DFT results

As4 Cl1 K1 O6 (0001) surface in P6/mmm / r2SCAN+rVV10 / surface electron affinity χ from a semilocal functional 2.64 eV / surface semilocal ionization energy 6.59 eV